Crystal, Space group, Method, Cell volume per atom [Å³ per atom]
Ba2Ag5Al5, Cmmm, DFT-r2SCAN, 21.7
intermetallic ScGa2Al6, C2/m, DFT-r2SCAN, 16.8
barium silver arsenide (BaAg2As4), Fddd, DFT-r2SCAN, 25.4
Cr3Ir5, Amm2, DFT-r2SCAN, 13.7